Q: What does r2SCAN+rVV10 give for amorphous Si oxynitride with 76% N (remark: a learned potential made the glass)?
A: The density is 2.95 g/cc.

Task: estimate the r2SCAN+rVV10 with HSE06 band edges result for the P3̄m1 titanium disulfide (0001)/P4₁2₁2 silica(101) heterojunction.
Answer: ΔE_v (TiS₂ relative to SiO₂) 4.58 eV and ΔE_c (TiS₂ relative to SiO₂) -2.36 eV

Task: estimate the r2SCAN+U result for Tl₂CdNiF₆ (space group Fm3̄m, #225).
Answer: magnetic moment 0.0 μB per atom

Task: estimate the r2SCAN meta-GGA result for CaRh6Sb4 (space group P-6m2).
Answer: density of states at the Fermi level 0.49 per eV per atom

Task: estimate the r2SCAN meta-GGA result for Sc₃NiPd₂Al₃ (space group P6̄2m, #189).
Answer: number of electrons in occupied 3d states per Sc atom 1.8, Sc 3d-band center vs. E_F (occupied states) -2.13 eV, number of electrons in occupied 3d states per Ni atom 8.9, Ni 3d-band center vs. E_F (occupied states) -2.17 eV, number of electrons in occupied 4d states per Pd atom 9.3 and Pd 4d-band center vs. E_F (occupied states) -3.84 eV

Task: estimate the r2SCAN meta-GGA result for Y2B5 (space group P21/c).
Answer: computed band-gap energy 0.0 eV

Task: estimate the r2SCAN meta-GGA result for BaPd₅Sb₂ (space group Immm, #71).
Answer: density of states at the Fermi level 0.47 per eV per atom

Q: What does r2SCAN meta-GGA give for La6TaO12 (space group R-3) (remark: In frozen waves, with the same functional and other k-points, the mode nearest to the one at 70 cm⁻¹ lies at 86, so that frequency is doubtful)?
A: The percentage change in lattice constant a for a volume change of 1% is 0.33 and the % change in c per 1% change in cell volume is 0.33.

Task: estimate the rev-vdW-DF2 result for AuNCO (space group P21/m).
Answer: lowest zone-centre optic mode frequency (negative when imaginary) 54.30 cm-1

Task: estimate the MS-PBEl result for LuHBr₂ (space group P6₃/mmc, #194).
Answer: conduction-band effective mass 0.84 m_0

Task: estimate the r2SCAN meta-GGA result for Ba₂Pt₄Sn₃Ge (space group P4̄m2, #115).
Answer: enthalpy of formation -0.8 eV per atom

Task: estimate the r2SCAN meta-GGA result for CaIr₂Ga₂ (space group P4/nmm, #129).
Answer: PDOS(E_F) of calcium 3d orbitals per eV per atom of Ca 0.14, PDOS(E_F) of iridium 5d orbitals per eV per atom of Ir 0.34, PDOS(E_F) of gallium 4s orbitals per eV per atom of Ga 0.049 and PDOS(E_F) of gallium 4p orbitals per eV per atom of Ga 0.25